According to r²SCAN+rVV10, orthorhombic SnAu₂BaS₄ [I222, No. 23] has an elastic constant C11 of 75.1 GPa, an elastic constant C12 of 34.8 GPa, an elastic constant C13 of 20.9 GPa, an elastic constant C22 of 40.3 GPa, an elastic constant C23 of 25.4 GPa and an elastic constant C33 of 50.3 GPa. According to r2SCAN, tetragonal Pt₃PdSr₂Sb₄ [P4̄m2, No. 115] has a Sr 4d contribution to N(EF) in states per eV per Sr atom of 0.37, a Pd 4d contribution to N(EF) in states per eV per Pd atom of 0.41, a Pt 5d contribution to N(EF) in states per eV per Pt atom of 0.35, a Sb 5s contribution to N(EF) in states per eV per Sb atom of 0.074 and a Sb 5p contribution to N(EF) in states per eV per Sb atom of 0.49.